## C54 TiGe2 (Fddd)
SevenNet-0 (machine-learned potential) results
volume of the unit cell (Z = 8): 387.9 Å³
volume per atom: 16.16 Å³

## AgCuRhTiO4 (Cm)
r2SCAN+U results
conventional cell volume: 1000 Å³
number of formula units Z: 10